Calculated properties

Q: What does GGA-PBEsol give for K3Na3O2S (space group Cm, no. 8)?
A: The mean distance from K to its 2 nearest neighbours is 2.547 Å and the mean distance from Na to its 2 nearest neighbours is 2.271 Å.